Pb(001) on N-ended Ta2N(−12−11) (ε-Fe2N structure) by r²SCAN+rVV10 => work of separation (WoS) 1.50 J/m^2, Wad (capped at 2γ_metal) 0.93 J/m^2, wetting angle 0 deg, equilibrium interface separation deq 1.68 Å
P-6m2 NbN(10-10) on Fm-3m PbSe(100) by r²SCAN+rVV10 (remark: this method failed a lab check: work of separation) => work of interfacial separation 0.562 J/m^2
Fm-3m CaS(100) on F-43m BN(100) by r²SCAN+rVV10 => work of interfacial separation 0.734 J/m^2, d_min (film–substrate) 2.02 Å, interfacial dipole energy -1.41 eV
tetragonal CuGaS2(110)/fluorite CaF2(110) stack by r²SCAN+rVV10 => work of interfacial separation 0.771 J/m^2, d_min (film–substrate) 1.91 Å, interfacial dipole energy 2.01 eV
fcc Al(100)/tetragonal InGaAs2(112) [zincblende (110)] stack by r²SCAN+rVV10 (remark: this method failed a lab check: work of separation) => work of interfacial separation 1.02 J/m^2
P63mc CdS(10-10) on Pm-3m KMgF3(100) by r²SCAN+rVV10 => work of interfacial separation 0.39 J/m^2, d_min (film–substrate) 2.32 Å, interfacial dipole energy 0.68 eV
Sr(001) coating on TiSi-terminated Ti5Si3(10−11) by r²SCAN+rVV10 => work of separation (WoS) 1.74 J/m^2, Wad (capped at 2γ_metal) 0.84 J/m^2, wetting angle 0 deg, equilibrium interface separation deq 1.92 Å
rhombohedral KLuS2(10-14)/orthorhombic PbO(100) stack by r²SCAN+rVV10 => work of interfacial separation 0.32 J/m^2, d_min (film–substrate) 3.42 Å, interfacial dipole energy -0.10 eV
I-42d CuAlTe2(110) on Pm-3m CsCl(110) by r²SCAN+rVV10 => work of interfacial separation 0.31 J/m^2, d_min (film–substrate) 2.26 Å, interfacial dipole energy 3.16 eV
defect chalcopyrite ZnAl2Te4(100)/cubic TiPtSn(100) stack by r²SCAN+rVV10 => work of interfacial separation 1.09 J/m^2, d_min (film–substrate) 2.50 Å, interfacial dipole energy 0.74 eV
C49 ZrSi2(021)/tetragonal V3B2(201) stack by r²SCAN+rVV10 => work of interfacial separation 3.59 J/m^2, d_min (film–substrate) 2.00 Å, Φ(film) − Φ(substrate) 0.32 eV
tetragonal ZrSiS(001)/triclinic In4Sn3O12(001) stack by r²SCAN+rVV10 (remark: this method failed a lab check: work of separation) => work of interfacial separation 0.81 J/m^2
c-BN(110)/tetragonal MgF2(100) stack by r²SCAN+rVV10 => work of interfacial separation 0.62 J/m^2, d_min (film–substrate) 1.51 Å, interfacial dipole energy 1.71 eV
cubic MgAl2O4(110)/cubic SiGe(110) stack by r²SCAN+rVV10 => work of interfacial separation 1.44 J/m^2, d_min (film–substrate) 1.75 Å, interfacial dipole energy -1.71 eV
Ga(010) coating on TaSi2(10−11) by r²SCAN+rVV10 => work of separation (WoS) 2.32 J/m^2, Wad (capped at 2γ_metal) 2.32 J/m^2, equilibrium interface separation deq 1.34 Å
L12 ScRh3(100)/fcc Au(111) stack, coincidence cell 2 by r²SCAN+rVV10 => work of interfacial separation 3.61 J/m^2, d_min (film–substrate) 2.80 Å, Φ(film) − Φ(substrate) -0.753 eV
cubic K2SiF6(110)/cubic BaF2(110) stack, coincidence cell 2 by r²SCAN+rVV10 => work of interfacial separation 0.353 J/m^2, d_min (film–substrate) 2.59 Å, interfacial dipole energy 1.02 eV
tetragonal Cr5B3(101)/fcc Pt(100) stack by r²SCAN+rVV10 => work of interfacial separation 5.66 J/m^2, d_min (film–substrate) 2.03 Å, Φ(film) − Φ(substrate) -1.30 eV
cubic SrTiO3(110)/tetragonal CuInS2(110) stack by r²SCAN+rVV10 => work of interfacial separation 1.15 J/m^2, d_min (film–substrate) 2.23 Å, interfacial dipole energy -0.928 eV
cubic MgAg(110)/perovskite YScO3(001) stack by r²SCAN+rVV10 (remark: this method failed a lab check: work of separation) => work of interfacial separation 1.56 J/m^2
P63/mmc Mg(0001) on Fm-3m ZrN(100) by r²SCAN+rVV10 => work of interfacial separation 1.25 J/m^2, d_min (film–substrate) 2.31 Å, Φ(film) − Φ(substrate) 1.72 eV
Cu(001) coating on rutile-structured SiO2(110) by r²SCAN+rVV10 (remark: this method failed a lab check: a work of adhesion's change between two substrates) => work of separation (WoS) 1.07 J/m^2, Wad (capped at 2γ_metal) 1.07 J/m^2, wetting angle 118 deg; vs measured: Cu on SiO2: work of adhesion = 1.44 J/m² (1273 K, solid metal, contact angle)
cubic KBr(110)/orthorhombic La2TiO5(001) stack by r²SCAN+rVV10 => work of interfacial separation 0.485 J/m^2, d_min (film–substrate) 2.62 Å, interfacial dipole energy -0.493 eV
CuZn(110) coating on NiGe(111) by r²SCAN+rVV10 => work of separation (WoS) 2.30 J/m^2, Wad (capped at 2γ_metal) 2.30 J/m^2, wetting angle 65 deg, equilibrium interface separation deq 1.95 Å